Computed values

DFT (r2SCAN) run on LaScNi₂P₂ (#164) finished: La 5d orbital occupancy per atom = 2.2, La 4f orbital occupancy per atom = 0.2, La 4f-band center vs. E_F (occupied states) = -2.05 eV, Sc 3d orbital occupancy per atom = 1.9, Sc 3d-band center vs. E_F (occupied states) = -2.76 eV, Ni 3d orbital occupancy per atom = 8.9
r2SCAN+U run on AgMnF₅ (#15) finished: Ag 4d orbital occupancy per atom = 9.6, Ag 4d-band center vs. E_F (occupied states) = -1.67 eV, Mn 3d orbital occupancy per atom = 4.6, Mn 3d-band center vs. E_F (occupied states) = -4.73 eV, F 2p orbital occupancy per atom = 5.6, F 2p-band center vs. E_F (occupied states) = -4.18 eV
DFT (r2SCAN) run on Co₃S₄ (#12) finished: Co 3d orbital occupancy per atom = 7.8, Co 3d-band center vs. E_F (occupied states) = -2.01 eV, S 3p orbital occupancy per atom = 4.4, S 3p-band center vs. E_F (occupied states) = -4.81 eV
DFT (r2SCAN) run on HfRh₆In₅ (#65) finished: In 5p orbital occupancy per atom = 2.0, In 5p-band center vs. E_F (occupied states) = -4.10 eV
r2SCAN+rVV10 run on C14H17N3 (P-1) finished: C 2p orbital occupancy per atom = 2.8, occupied C 2p band centre relative to the VBM = -5.27 eV, H 1s orbital occupancy per atom = 0.7, occupied H 1s band centre relative to the VBM = -5.51 eV, N 2p orbital occupancy per atom = 3.5, occupied N 2p band centre relative to the VBM = -4.25 eV
DFT (r2SCAN) run on Ba3(BO3)(PO4) (P63mc) finished: Ba 5p orbital occupancy per atom = 5.9, occupied Ba 5p band centre relative to the VBM = -11.06 eV, B 2p orbital occupancy per atom = 1.0, occupied B 2p band centre relative to the VBM = -3.67 eV, P 3p orbital occupancy per atom = 1.1, occupied P 3p band centre relative to the VBM = -5.21 eV
DFT (r2SCAN) run on Ni₅SnB (#123) finished: Ni 3d orbital occupancy per atom = 8.9, Ni 3d-band center vs. E_F (occupied states) = -1.82 eV, Sn 5s orbital occupancy per atom = 1.4, Sn 5s-band center vs. E_F (occupied states) = -8.78 eV, Sn 5p orbital occupancy per atom = 3.0, Sn 5p-band center vs. E_F (occupied states) = -4.52 eV
DFT (r2SCAN) run on YPd₆Zn (#123) finished: Y 4d orbital occupancy per atom = 2.0, Y 4d-band center vs. E_F (occupied states) = -2.70 eV, Pd 4d orbital occupancy per atom = 9.4, Pd 4d-band center vs. E_F (occupied states) = -2.51 eV, Zn 3d orbital occupancy per atom = 10, Zn 3d-band center vs. E_F (occupied states) = -6.84 eV
r2SCAN+rVV10 run on TlAgTeBr6 (P312) finished: Tl 6s orbital occupancy per atom = 2.0, occupied Tl 6s band centre relative to the VBM = -3.86 eV, Tl 6p orbital occupancy per atom = 0.8, Ag 4d orbital occupancy per atom = 9.9, occupied Ag 4d band centre relative to the VBM = -2.11 eV, Te 5s orbital occupancy per atom = 2.0
DFT (r2SCAN) run on Nb4V2Ge3C3 (C2/c) finished: Ge 4p orbital occupancy per atom = 2.8, Ge 4p-band center vs. E_F (occupied states) = -3.50 eV, C 2p orbital occupancy per atom = 3.2, C 2p-band center vs. E_F (occupied states) = -4.66 eV
DFT (r2SCAN) run on SrLaPt₈B₂ (#191) finished: La 5d orbital occupancy per atom = 2.0, La 5d-band center vs. E_F (occupied states) = -4.04 eV, La 4f orbital occupancy per atom = 0.2, La 4f-band center vs. E_F (occupied states) = -3.03 eV, Pt 5d orbital occupancy per atom = 9.0, Pt 5d-band center vs. E_F (occupied states) = -3.41 eV
DFT (r2SCAN) run on La₂MgPt₆B (#166) finished: La 5d orbital occupancy per atom = 2.1, La 5d-band center vs. E_F (occupied states) = -3.14 eV, La 4f orbital occupancy per atom = 0.2, La 4f-band center vs. E_F (occupied states) = -2.54 eV, Pt 5d orbital occupancy per atom = 9.0, Pt 5d-band center vs. E_F (occupied states) = -3.41 eV
DFT (r2SCAN) run on Ta₆Mo₂Os (#12) finished: Ta 5d orbital occupancy per atom = 3.9, Ta 5d-band center vs. E_F (occupied states) = -2.19 eV, Mo 4d orbital occupancy per atom = 5.4, Mo 4d-band center vs. E_F (occupied states) = -2.04 eV, Os 5d orbital occupancy per atom = 6.9, Os 5d-band center vs. E_F (occupied states) = -3.13 eV
DFT (r2SCAN) run on NdCoIn₅ (#123) finished: Nd 5d orbital occupancy per atom = 2.6, Nd 5d-band center vs. E_F (occupied states) = -2.39 eV, Co 3d orbital occupancy per atom = 8.0, Co 3d-band center vs. E_F (occupied states) = -1.37 eV, In 5s orbital occupancy per atom = 1.1, In 5s-band center vs. E_F (occupied states) = -5.74 eV
DFT (r2SCAN) run on AgV₂AsO₈ (#164) finished: As 4p orbital occupancy per atom = 1.0, occupied As 4p band centre relative to the VBM = -6.78 eV, O 2p orbital occupancy per atom = 4.8, occupied O 2p band centre relative to the VBM = -3.11 eV
DFT (r2SCAN) run on La₄PtGa₁₂ (#229) finished: La 5d orbital occupancy per atom = 2.5, La 5d-band center vs. E_F (occupied states) = -2.52 eV, La 4f orbital occupancy per atom = 0.2, La 4f-band center vs. E_F (occupied states) = -1.47 eV, Pt 5d orbital occupancy per atom = 8.9, Pt 5d-band center vs. E_F (occupied states) = -3.49 eV
r2SCAN+rVV10 run on Rb₂CaPaTe₄ (#10) finished: Rb 4p orbital occupancy per atom = 6.0, occupied Rb 4p band centre relative to the VBM = -11.72 eV, Pa 6d orbital occupancy per atom = 2.5, Pa 5f orbital occupancy per atom = 1.8, occupied Pa 5f band centre relative to the VBM = -0.69 eV, Te 5s orbital occupancy per atom = 1.7
r2SCAN+rVV10 run on C₁₆H₂₀AuN₄NaO₄S₆ (#2) finished: Au 5d orbital occupancy per atom = 9.1, occupied Au 5d band centre relative to the VBM = -4.94 eV, C 2p orbital occupancy per atom = 2.7, occupied C 2p band centre relative to the VBM = -5.75 eV, O 2p orbital occupancy per atom = 4.5, occupied O 2p band centre relative to the VBM = -4.54 eV
r2SCAN+rVV10 run on C₁₂H₉O₃PSe (#161) finished: O 2p orbital occupancy per atom = 4.1, occupied O 2p band centre relative to the VBM = -5.75 eV, Se 4p orbital occupancy per atom = 4.5, occupied Se 4p band centre relative to the VBM = -0.79 eV
r2SCAN+rVV10 run on C₉H₂₁AuBr₅P (#9) finished: Au 5d orbital occupancy per atom = 9.3, occupied Au 5d band centre relative to the VBM = -3.93 eV, C 2p orbital occupancy per atom = 3.3, P 3p orbital occupancy per atom = 2.8, H 1s orbital occupancy per atom = 0.8, occupied H 1s band centre relative to the VBM = -5.02 eV
DFT (r2SCAN) run on CuZn6Al2 (C2/m) finished: Cu 3d orbital occupancy per atom = 9.7, Cu 3d-band center vs. E_F (occupied states) = -4.05 eV, Zn 3d orbital occupancy per atom = 10, Zn 3d-band center vs. E_F (occupied states) = -7.91 eV, Al 3p orbital occupancy per atom = 3.1, Al 3p-band center vs. E_F (occupied states) = -4.30 eV
r2SCAN+rVV10 run on Rb₃CePu₂Te₆ (#12) finished: Pu 5f orbital occupancy per atom = 5.3, occupied Pu 5f band centre relative to the VBM = -1.01 eV, Te 5s orbital occupancy per atom = 1.7, occupied Te 5s band centre relative to the VBM = -10.44 eV, Te 5p orbital occupancy per atom = 4.7, occupied Te 5p band centre relative to the VBM = -2.08 eV
r2SCAN+rVV10 run on Fr₂CaI₂Cl₂ (#139) finished: I 5p orbital occupancy per atom = 5.7, occupied I 5p band centre relative to the VBM = -0.44 eV, Cl 3p orbital occupancy per atom = 5.8, occupied Cl 3p band centre relative to the VBM = -2.14 eV
DFT (r2SCAN) run on VWCoIr (Pmmm) finished: V 3d orbital occupancy per atom = 3.9, V 3d-band center vs. E_F (occupied states) = -2.04 eV, W 5d orbital occupancy per atom = 5.0, W 5d-band center vs. E_F (occupied states) = -3.04 eV, Co 3d orbital occupancy per atom = 7.8, Co 3d-band center vs. E_F (occupied states) = -2.04 eV